{"compound": "Ca3Co5O10", "space_group": "Cm, #8", "method": "r2SCAN+U", "volume of the conventional unit cell [Å³]": 387.0, "number of formula units Z": 2}
{"compound": "In2Ga4Te3S3", "space_group": "Cm, #8", "method": "r2SCAN+D3(BJ)-ATM", "conventional cell volume (24 atoms) [Å³]": 656.2, "volume per atom [Å³]": 27.34}